First-principles data

DFT-PBEsol gives ordered NaBr₀.₂₅Cl₀.₇₅ [Amm2] (using the Ag₄BrCl₃ cell parameters) a lowest zone-centre optic mode frequency (negative when imaginary) of -35.32 1/cm, a mean electronic dielectric constant ε∞ of 2.252 and an orientationally averaged refractive index in the long-wavelength limit of 1.501.
r2SCAN and r2SCAN+rVV10 predicts that K2LaCl5 [Pnma] has a high-frequency dielectric constant ε∞ of 2.90, an ε_ionic of 3.96, a refractive index (RI) of 1.70, a linear birefringence of 0.025, a reflectance in the transparent region below the gap of 0.067 and an electronic polarisability of 20.3 Å³ per formula unit.
DFT-r2SCAN gives Mg2Ni7 [C2/m] a nearest-neighbour spacing d(Ni–Ni) of 2.31 Å and a shortest Mg–Ni distance of 2.70 Å.
DFT-HSE06 gives the Ti-Nb-V-Fe compound Ti₂NbV₂Fe [C2/m] ((100)-plane biaxial strain: -3%) a lowest zone-centre optic mode frequency (negative when imaginary) of 121.5 1/cm.
WC gives the Fe-Pt-Co-Ni compound Fe₃Pt₅CoNi [Pm] a net spin moment of 1.34 μB per atom.
DFT-r2SCAN gives the Sr-Ga compound SrGa [P1̄] a nearest-neighbour spacing d(Ga–Ga) of 2.60 Å and a shortest Sr–Ga distance of 3.23 Å.
HSE06 with spin–orbit coupling gives electrons in In2HfS3 [P21/m] a maximum power factor per unit relaxation time (PF/τ) at 300 K of 7.4 ×10¹⁰ W/(m K² s), a maximum power factor per unit relaxation time (PF/τ) at 600 K of 22 ×10¹⁰ W/(m K² s) and a maximum power factor per unit relaxation time (PF/τ) at 900 K of 39 ×10¹⁰ W/(m K² s).
DFT-HSE06 predicts that the barium strontium magnesium arsenide BaSrMgAs₂ [Cmc2₁] has a calculated min. direct gap of 1.71 eV and a calculated band gap with SOC of 1.45 eV.
DFT-HSE06 gives La₂EuO₄I [P4/mmm] a lowest zone-centre optic mode frequency (negative when imaginary) of 37.16 1/cm.
r2SCAN+rVV10 predicts that the Sr-Pd-Sn-Bi compound Sr₂Pd₄SnBi₃ [P4̄m2] has an unscreened free-carrier plasma energy ħω_p of 4.33 eV, a smallest principal value of unscreened ħω_p of 2.98 eV, a lowest plasmon excitation energy of 11.11 eV, a −Re(ε)/Im(ε) at a wavelength of 633 nm of 0.95, a solar absorptance αs (opaque) of 39 % and a T_lum (film thickness 10 nm) of 56 %.
r2SCAN+rVV10 gives a Ni(111)/TiSi₂(010) (C49 structure) stack (remark: this method failed its lab check) a work of separation of 4.07 J m-2, a min(W_sep, 2γ_metal) of 4.07 J m-2 and an equilibrium contact angle of 50 degrees.
DFT-r2SCAN predicts that the Mn-Ir-Al compound MnIr₄Al₃ [I4/mmm] has a magnitude of the Mn spin magnetic moment with spin-orbit coupling of 3.83 μ_B.